DFT results

H at an interstitial site in PtGeSe (space group Pca2$_{1}$, orthorhombic) (in the growth that favours it most) was studied in r2SCAN with HSE06 band edges, where its formation energy with Fermi level in mid gap equals 1.50 eV.
Within r²SCAN, Zn$_{3}$CoSc (space group P$\bar{1}$, triclinic) is found to have a volume of 15.0 Å³ per atom.
TiCrYO$_{6}$ (space group Cc, monoclinic) was studied in r2SCAN+U, where its gap slope with pressure equals -3.4 meV/GPa, its calculated gap slope with log volume equals 0.50 eV, its calculated least direct gap slope with log volume equals 0.47 eV, its log moment slope with log volume equals 0.73 and its hydrostatic bulk modulus equals 149 GPa.
Within r2SCAN+rVV10, In$_{4}$Bi$_{2}$S$_{9}$ (space group P2$_{1}$/m, monoclinic) (at 300 K) is found to have a frequency below which heat is carried in 100 nm grains (50%) of 47 cm-1 and a frequency below which heat is carried in 100 nm grains (90%) of 157 cm-1.